Task: estimate the derived from harmonic phonons (r2SCAN+U, with PBEsol+U's Born charges) result for LiCoF$_{4}$ (P2$_{1}$/c).
Answer: harmonic heat capacity per volume at 298 K by r2SCAN+U 3.20 MJ/(m³·K)

Task: estimate the derived from harmonic phonons (r2SCAN+U, with PBEsol+U's Born charges) result for goethite (ferric oxyhydroxide) (Pnma).
Answer: harmonic heat capacity per volume at 298 K by r2SCAN+U 2.95 MJ/(m³·K)